{"compound": "MgHgSe2", "space_group": "Cm, No. 8", "method": "r2SCAN with spin–orbit coupling", "remark": "The undoped crystal's own electrons and holes change the coefficient by 10 μV/K or more up to 10¹⁸ per cm³ at 900 K, and the second set's often at heavier doping and lower temperature too. Those values hang on the gap, and on giving electrons and holes the same relaxation time. r2SCAN usually makes a gap too narrow. HSE06 gives these bands a gap of 1.43 eV", "undoped conductivity over relaxation time (best conducting, 600 K) [×10¹⁸ per Ω m s]": 0.00030, "undoped conductivity over relaxation time (best conducting, 900 K) [×10¹⁸ per Ω m s]": 0.015, "undoped conductivity over relaxation time (second, 600 K) [×10¹⁸ per Ω m s]": 0.00022, "undoped conductivity over relaxation time (second, 900 K) [×10¹⁸ per Ω m s]": 0.011, "undoped conductivity over relaxation time (third, 600 K) [×10¹⁸ per Ω m s]": 0.00021, "undoped conductivity over relaxation time (third, 900 K) [×10¹⁸ per Ω m s]": 0.010}
{"compound": "SrAg2O4", "space_group": "I41/a, No. 88", "method": "r2SCAN with spin–orbit coupling", "remark": "The undoped crystal's own electrons and holes change the coefficient by 10 μV/K or more up to 10¹⁹ per cm³ at 900 K, and the second set's often at heavier doping and lower temperature too. Those values hang on the gap, and on giving electrons and holes the same relaxation time. r2SCAN usually makes a gap too narrow. HSE06 gives these bands a gap of 2.47 eV; The holes are so heavy that they may hop rather than move in bands, which the calculation assumes", "undoped conductivity over relaxation time (a, 900 K) [×10¹⁸ per Ω m s]": 0.0055, "undoped conductivity over relaxation time (c, 900 K) [×10¹⁸ per Ω m s]": 0.0043}
{"compound": "LaIrGe3", "space_group": "I4mm, No. 107", "method": "r2SCAN with spin–orbit coupling", "remark": "The undoped crystal's own electrons and holes change the coefficient by 10 μV/K or more up to 10²¹ per cm³ at 300 K, up to 10²¹ at 600 K and up to 10²¹ at 900 K, and the second set's often at heavier doping and lower temperature too. Those values hang on the overlap, and on giving electrons and holes the same relaxation time. HSE06 gives these bands no gap", "undoped conductivity over relaxation time (a, 300 K) [×10¹⁸ per Ω m s]": 240, "undoped conductivity over relaxation time (a, 600 K) [×10¹⁸ per Ω m s]": 240, "undoped conductivity over relaxation time (a, 900 K) [×10¹⁸ per Ω m s]": 250, "undoped conductivity over relaxation time (c, 300 K) [×10¹⁸ per Ω m s]": 330, "undoped conductivity over relaxation time (c, 600 K) [×10¹⁸ per Ω m s]": 330, "undoped conductivity over relaxation time (c, 900 K) [×10¹⁸ per Ω m s]": 330}
{"compound": "TlTbSe2", "space_group": "R-3m, No. 166", "method": "HSE06", "undoped conductivity over relaxation time (a, 900 K) [×10¹⁸ per Ω m s]": 0.00022, "undoped conductivity over relaxation time (c, 900 K) [×10¹⁸ per Ω m s]": 0.00032}
{"compound": "TaB", "space_group": "Cmcm", "method": "r2SCAN with spin–orbit coupling", "remark": "The undoped crystal's own electrons and holes change the coefficient by 10 μV/K or more up to 10²¹ per cm³ at 300 K, up to 10²¹ at 600 K and up to 10²¹ at 900 K, and the second set's often at heavier doping and lower temperature too. Those values, of which some even have their sign reversed, hang on the overlap, and on giving electrons and holes the same relaxation time. r2SCAN can close a real gap. HSE06 gives these bands no gap", "undoped conductivity over relaxation time (300 K) [×10¹⁸ per Ω m s]": 420, "undoped conductivity over relaxation time (600 K) [×10¹⁸ per Ω m s]": 420, "undoped conductivity over relaxation time (900 K) [×10¹⁸ per Ω m s]": 420}
{"compound": "Ag(XeF2)2(PF6)", "space_group": "I4/mcm", "method": "r2SCAN with spin–orbit coupling", "undoped conductivity over relaxation time (a, 900 K) [×10¹⁸ per Ω m s]": 0.00040, "undoped conductivity over relaxation time (c, 900 K) [×10¹⁸ per Ω m s]": 0.00053}
{"compound": "Ag2GaAlO4", "space_group": "I-4, No. 82", "method": "r2SCAN with spin–orbit coupling", "remark": "The undoped crystal's own electrons and holes change the coefficient by 10 μV/K or more up to 10¹⁸ per cm³ at 600 K and up to 10¹⁹ at 900 K, and the second set's often at heavier doping and lower temperature too. Those values, of which some even have their sign reversed, hang on the gap, and on giving electrons and holes the same relaxation time. r2SCAN usually makes a gap too narrow. HSE06 gives these bands a gap of 1.95 eV", "undoped conductivity over relaxation time (a, 600 K) [×10¹⁸ per Ω m s]": 0.0073, "undoped conductivity over relaxation time (a, 900 K) [×10¹⁸ per Ω m s]": 0.17, "undoped conductivity over relaxation time (c, 600 K) [×10¹⁸ per Ω m s]": 0.0065, "undoped conductivity over relaxation time (c, 900 K) [×10¹⁸ per Ω m s]": 0.15}
{"compound": "AgPdAuF6", "space_group": "P42nm, No. 102", "method": "r2SCAN with spin–orbit coupling", "remark": "The undoped crystal's own electrons and holes change the coefficient by 10 μV/K or more up to 10¹⁸ per cm³ at 300 K, up to 10²⁰ at 600 K and up to 10²¹ at 900 K, and the second set's often at heavier doping and lower temperature too. Those values, of which some even have their sign reversed, hang on the gap, and on giving electrons and holes the same relaxation time. r2SCAN usually makes a gap too narrow. HSE06 gives these bands a gap of 1.04 eV; The holes are so heavy that they may hop rather than move in bands, which the calculation assumes", "undoped conductivity over relaxation time (a, 300 K) [×10¹⁸ per Ω m s]": 0.0011, "undoped conductivity over relaxation time (a, 600 K) [×10¹⁸ per Ω m s]": 0.26, "undoped conductivity over relaxation time (a, 900 K) [×10¹⁸ per Ω m s]": 1.7, "undoped conductivity over relaxation time (c, 300 K) [×10¹⁸ per Ω m s]": 0.00017, "undoped conductivity over relaxation time (c, 600 K) [×10¹⁸ per Ω m s]": 0.024, "undoped conductivity over relaxation time (c, 900 K) [×10¹⁸ per Ω m s]": 0.13}
{"compound": "titanium triselenide", "space_group": "P21/m, No. 11", "method": "r2SCAN with spin–orbit coupling", "remark": "The undoped crystal's own electrons and holes change the coefficient by 10 μV/K or more up to 10¹⁹ per cm³ at 300 K, up to 10²⁰ at 600 K and up to 10²⁰ at 900 K, and the second set's often at heavier doping and lower temperature too. Those values, of which some even have their sign reversed, hang on the gap, and on giving electrons and holes the same relaxation time. r2SCAN usually makes a gap too narrow. HSE06 gives these bands a gap of 0.46 eV", "undoped conductivity over relaxation time (best conducting, 300 K) [×10¹⁸ per Ω m s]": 0.70, "undoped conductivity over relaxation time (best conducting, 600 K) [×10¹⁸ per Ω m s]": 6.8, "undoped conductivity over relaxation time (best conducting, 900 K) [×10¹⁸ per Ω m s]": 18, "undoped conductivity over relaxation time (second, 300 K) [×10¹⁸ per Ω m s]": 0.23, "undoped conductivity over relaxation time (second, 600 K) [×10¹⁸ per Ω m s]": 2.5, "undoped conductivity over relaxation time (second, 900 K) [×10¹⁸ per Ω m s]": 7.4}
{"compound": "pyrite iron(II) disulfide", "space_group": "Pa-3, No. 205", "method": "r2SCAN with spin–orbit coupling", "remark": "The undoped crystal's own electrons and holes change the coefficient by 10 μV/K or more up to 10¹⁸ per cm³ at 600 K and up to 10²⁰ at 900 K, and the second set's often at heavier doping and lower temperature too. Those values, of which some even have their sign reversed, hang on the gap, and on giving electrons and holes the same relaxation time. r2SCAN usually makes a gap too narrow; The holes are so heavy that they may hop rather than move in bands, which the calculation assumes", "undoped conductivity over relaxation time (600 K) [×10¹⁸ per Ω m s]": 0.0038, "undoped conductivity over relaxation time (900 K) [×10¹⁸ per Ω m s]": 0.11}
{"compound": "SbTeSe", "space_group": "C2/m, No. 12", "method": "HSE06 with spin–orbit coupling", "undoped conductivity over relaxation time (third, 300 K) [×10¹⁸ per Ω m s]": 0.014, "undoped conductivity over relaxation time (third, 600 K) [×10¹⁸ per Ω m s]": 0.39, "undoped conductivity over relaxation time (third, 900 K) [×10¹⁸ per Ω m s]": 1.6}
{"compound": "Rb2LiAlBi2", "space_group": "Ibam, No. 72", "method": "r2SCAN with spin–orbit coupling", "remark": "The undoped crystal's own electrons and holes change the coefficient by 10 μV/K or more up to 10¹⁸ per cm³ at 600 K and up to 10¹⁹ at 900 K, and the second set's often at heavier doping and lower temperature too. Those values hang on the gap, and on giving electrons and holes the same relaxation time. r2SCAN usually makes a gap too narrow. HSE06 gives these bands a gap of 0.55 eV", "undoped conductivity over relaxation time (c, 300 K) [×10¹⁸ per Ω m s]": 4.2e-05, "undoped conductivity over relaxation time (c, 600 K) [×10¹⁸ per Ω m s]": 0.023, "undoped conductivity over relaxation time (c, 900 K) [×10¹⁸ per Ω m s]": 0.30}